{"compound": "Zn₂C", "space_group": "P-3m1, trigonal", "method": "WC", "density of states within about 0.2 eV of the Fermi level [states/eV per atom]": 0.299, "mean Fermi velocity [10⁵ m/s]": 7.899}
{"compound": "Ag₂ZnSiTe₄", "space_group": "I-42m, tetragonal", "method": "r2SCAN + SOC", "remark": "The undoped crystal's own electrons and holes change the coefficient by 10 μV/K or more up to 10¹⁸ per cm³ at 600 K and up to 10¹⁹ at 900 K, and the second set's often at heavier doping and lower temperature too. Those values, of which some even have their sign reversed, hang on the gap, and on giving electrons and holes the same relaxation time. r2SCAN usually makes a gap too narrow. HSE06 gives these bands a gap of 0.75 eV", "undoped conductivity over relaxation time (300 K) [×10¹⁸ per Ω m s]": 0.0011, "undoped conductivity over relaxation time (600 K) [×10¹⁸ per Ω m s]": 0.084, "undoped conductivity over relaxation time (900 K) [×10¹⁸ per Ω m s]": 0.54}
{"compound": "BaCdTl₃", "space_group": "I4mm, tetragonal", "method": "r2SCAN", "volume [Å³ per atom]": 32}
{"compound": "FeTiWO₆", "space_group": "P4₂nm, tetragonal", "method": "r2SCAN+U", "mean Bader charge (Fe) [e]": 1.56, "mean Bader charge (Ti) [e]": 2.42, "mean Bader charge (W) [e]": 3.24, "mean Bader charge (O) [e]": -1.20}